Calculated properties

[r2SCAN+rVV10] K4TeO5 [I4]: conventional cell volume = 346.2 Å³, number of formula units Z = 2
[PET-OMat-S (machine-learned potential)] Mn2CoPd [P4/mmm]: cell volume V (4 atoms) = 53.89 Å³, volume per atom = 13.47 Å³